[GGA-PBE] MgGe2F6 (C2/c): net magnetic moment per f.u. = 0.00 μ_B
[r²SCAN] hexagonal NiZn2Ga (P63/mmc): net magnetic moment per f.u. = 0.00 μ_B
[r2SCAN+rVV10] orthorhombic CsGdBeTe3 (Cmcm): net magnetic moment per f.u. = 0.00 μ_B
[r²SCAN] YRhTe (F-43m): net magnetic moment per f.u. = 0.00 μ_B
[HSE06+D3] rhombohedral SnS (tin monosulfide) (R-3m): net magnetic moment per f.u. = 0.00 μ_B
[r²SCAN] orthorhombic Tl5Sn3 (Cmcm): net magnetic moment per f.u. = 0.00 μ_B
[r2SCANh] cadmium germanium phosphide chalcopyrite: net magnetic moment per f.u. = 0.00 μ_B
[r2SCAN+U] monoclinic Na2CuRhF8 (C2/m): net magnetic moment per f.u. = 2.00 μ_B